Li2MgSb [Fm-3m] by DFT-PBE → unit-cell volume (Z = 4) 313.1 Å³, volume per atom 19.57 Å³
cubic ZrO2 by DFT (r2SCAN) → unit-cell volume 131.9 Å³, number of atoms in the cell 12, volume per atom 10.99 Å³
MgZn3O4 [P3m1] by DFT-PBEsol → unit-cell volume (8 atoms) 94.89 Å³, volume per atom 11.86 Å³
Tl2SnGeCl6 [Pm] by DFT (r2SCAN) → unit-cell volume 302.0 Å³, number of formula units Z 1, volume per atom 30.20 Å³
ScTiN2 [P4/mmm] by DFT (LDA) → unit-cell volume 39.63 Å³, number of atoms in the cell 4
CsCuF3 [C2/c] by hybrid DFT (HSE06) → unit-cell volume (20 atoms) 387.6 Å³
CaZrNi2Sb2 [R3m] by SevenNet-l3i5 (machine-learned potential) → unit-cell volume (hexagonal axes) 371.9 Å³, number of atoms in the cell 18
La6AsTe5 [C2/m] by r2SCAN+rVV10 → unit-cell volume (Z = 2) 793.0 Å³
Gd3TiO6 [P21/c] by r2SCAN+U → unit-cell volume 266.4 Å³, number of formula units Z 2, volume per atom 13.32 Å³
Fe5Ga2Si [C2/m] by DFT (r2SCAN) → unit-cell volume (16 atoms) 197.6 Å³
BiSn3Te2 [P-3m1] by r2SCAN+rVV10 → unit-cell volume (Z = 2) 393.8 Å³
SrS4O13 [C2/c] by r2SCAN+rVV10 → unit-cell volume (72 atoms) 1028 Å³
LiNbO3-type ZnGeO3 [R3c] by rigid-ion Morse (force field) → unit-cell volume (hexagonal axes) 283.4 Å³, number of atoms in the cell 30
NaCuMn3Se4 [Pmm2] by DFT (r2SCAN) → unit-cell volume 436.9 Å³, number of formula units Z 2
TaCr3Al2C2 [P3m1] by HSEsol+SOC → unit-cell volume (8 atoms) 91.16 Å³, volume per atom 11.39 Å³
ordered TaSi0.5Ge1.5 [Amm2] by DFT (r2SCAN) → unit-cell volume (12 atoms) 188.4 Å³, volume per atom 15.70 Å³
KBa2Cu3As3 [P-62m] by DFT-PBE → unit-cell volume 227.7 Å³, number of formula units Z 1
α-Ga4GeO8 by MACE-MPA-0 (machine-learned potential) → unit-cell volume (Z = 2) 293.9 Å³
Ag2CuIn [I-4m2] by DFT-PBEsol → unit-cell volume (Z = 2) 131.2 Å³
NiAs-type MoN by CHGNet 0.3.0 (machine-learned potential) → unit-cell volume 40.78 Å³, number of formula units Z 2
PbBi3Fe3TiO12 [R3] by hybrid DFT (HSE06) → unit-cell volume (hexagonal axes, 60 atoms) 760.9 Å³
CaPdPtGe2 [I-4m2] by r2SCAN+SOC → unit-cell volume (10 atoms) 187.6 Å³
Ba3CaGeN4 [Pnna] by DFT (r2SCAN) → unit-cell volume (36 atoms) 726.8 Å³
MgRh5 [P-62m] by N12 → unit-cell volume (6 atoms) 83.96 Å³, volume per atom 13.99 Å³
Pb3MgSe2Te2 [R3m] by GFN1-xTB (tight binding) → unit-cell volume (hexagonal axes) 628.7 Å³, number of formula units Z 3
Cd6Te3S2Se [Cm] by vdW-DF → unit-cell volume 809.7 Å³, number of atoms in the cell 24
GdAl2 [Fd-3m] by PBE+D3 → unit-cell volume (24 atoms) 475.0 Å³, volume per atom 19.79 Å³
Ba2GaSbAs [P21/m] by r2SCAN+rVV10 → unit-cell volume 344.7 Å³, number of formula units Z 2
ordered Rb0.5Li0.5HBr2 [I222] by revM06 → unit-cell volume (16 atoms) 427.2 Å³
In4AlGaSe3S3 [Cm] by PET-OMat-S+D3(BJ) (machine-learned potential) → unit-cell volume (24 atoms) 572.4 Å³
CrNi2In [Pm-3m] by DFT-PBEsol → unit-cell volume 211.5 Å³, number of formula units Z 4
C16H30Si2 [P-1] by r2SCAN+D3(BJ) (remark: doubtful: two programs disagree under rVV10) → unit-cell volume (48 atoms) 431.7 Å³, volume per atom 8.994 Å³